First-principles data

Task: estimate the r2SCAN+U result for orthorhombic Mn2 Ni1 O4 [Imma].
Answer: rms displacement at 298 K (O, a) 0.072 Å, rms displacement at 298 K (O, b) 0.075 Å and rms displacement at 298 K (O, c) 0.073 Å

Q: What does DFT-r2SCAN give for monoclinic Al1 O3 Rb3 [C2/m]?
A: The elastic constant (C46) is 9.1 GPa.

Task: estimate the DFT-PBEsol result for orthorhombic Mo3 Ta3 W2 [Pmmm] (+2% biaxial strain in the (001) plane).
Answer: reflectance at 589 nm 52.31 % and refractive index at 193 nm 1.028

Task: estimate the r2SCAN+rVV10 result for monoclinic Se2 Te1 [C2/m].
Answer: volume 32.1 Å³ per atom

Q: What does DFT-r2SCAN give for monoclinic B2 Ca2 O5 [P2_1/c]?
A: The r2SCAN gap without the coupling is 5.48 eV.

Task: estimate the DFT-r2SCAN result for rhombohedral Ga1 Rh2 Y1 [R-3m].
Answer: absorption of a small sphere in water (400 to 700 nm) 17 μm²/μm³ and absorption of a small sphere in water (700 to 1350 nm) 4.4 μm²/μm³

Q: What does r2SCAN, for one domain at 0 K give for orthorhombic O13 Sc6 Ti2 [Amm2]?
A: The size of the longitudinal piezoelectric coefficient d along c is 0.5 pC/N.

Q: What does r2SCAN, against HSE06's band edges give for Cu_Zn in rhombohedral Ga1 P1 S1 Zn1 [R3m]?
A: The defect's deepest level, from the nearer band edge is 0.69 eV and the height of Cu's acceptor level above the valence-band top is 0.69 eV.